Calculated properties

1. monoclinic MgB12C2, for T = 600 K: DFT-r2SCAN cubic anharmonic force as a percentage of the harmonic force at classical thermal displacements 15, 100 × τ_4ph⁻¹/τ_total⁻¹ for heat-carrying modes 5, Wigner coherence term as a percentage of total κL 7
2. MgGa2S4 [R-3m], at 600 K: r2SCAN+rVV10 cubic anharmonic force as a percentage of the harmonic force at classical thermal displacements 25, 100 × τ_4ph⁻¹/τ_total⁻¹ for heat-carrying modes 16, Wigner coherence term as a percentage of total κL 3
3. B4TeO8 [C2/c, no. 15], for T = 300 K: DFT-r2SCAN cubic anharmonic force as a percentage of the harmonic force at classical thermal displacements 10, 100 × τ_4ph⁻¹/τ_total⁻¹ for heat-carrying modes 5, Wigner coherence term as a percentage of total κL 5
4. In7GaP8 [F-43m, no. 216], for T = 600 K: r2SCAN+rVV10 cubic anharmonic force as a percentage of the harmonic force at classical thermal displacements 25, 100 × τ_4ph⁻¹/τ_total⁻¹ for heat-carrying modes 36
5. GeTe [Pnma, no. 62], for T = 600 K: r2SCAN+rVV10 cubic anharmonic force as a percentage of the harmonic force at classical thermal displacements 29, 100 × τ_4ph⁻¹/τ_total⁻¹ for heat-carrying modes 29, Wigner coherence term as a percentage of total κL 6
6. K4Na2TeO6 [P21/c, no. 14], for T = 300 K: DFT-r2SCAN cubic anharmonic force as a percentage of the harmonic force at classical thermal displacements 19, 100 × τ_4ph⁻¹/τ_total⁻¹ for heat-carrying modes 10, Wigner coherence term as a percentage of total κL 29
7. LaInS3 [Pnma, no. 62], for T = 600 K: DFT-r2SCAN cubic anharmonic force as a percentage of the harmonic force at classical thermal displacements 25, 100 × τ_4ph⁻¹/τ_total⁻¹ for heat-carrying modes 10, Wigner coherence term as a percentage of total κL 32
8. RbZn4As3 [P4/mmm, no. 123], for T = 300 K: DFT-r2SCAN cubic anharmonic force as a percentage of the harmonic force at classical thermal displacements 27, 100 × τ_4ph⁻¹/τ_total⁻¹ for heat-carrying modes 17, Wigner coherence term as a percentage of total κL 11
9. AgCuZnSnTe4 [I-4, no. 82], for T = 300 K: r2SCAN+rVV10 cubic anharmonic force as a percentage of the harmonic force at classical thermal displacements 23, 100 × τ_4ph⁻¹/τ_total⁻¹ for heat-carrying modes 23, Wigner coherence term as a percentage of total κL 2
10. C14 TaCo2 [P63/mmc, no. 194], for T = 300 K: DFT-r2SCAN cubic anharmonic force as a percentage of the harmonic force at classical thermal displacements 12, 100 × τ_4ph⁻¹/τ_total⁻¹ for heat-carrying modes 8, Wigner coherence term as a percentage of total κL 3
11. NiAs-type PtSn [P63/mmc], at 600 K: DFT-r2SCAN cubic anharmonic force as a percentage of the harmonic force at classical thermal displacements 29, 100 × τ_4ph⁻¹/τ_total⁻¹ for heat-carrying modes 16, Wigner coherence term as a percentage of total κL 5
12. B3 AlAs, for T = 600 K: DFT-r2SCAN cubic anharmonic force as a percentage of the harmonic force at classical thermal displacements 23, 100 × τ_4ph⁻¹/τ_total⁻¹ for heat-carrying modes 29, Wigner coherence term as a percentage of total κL 0.00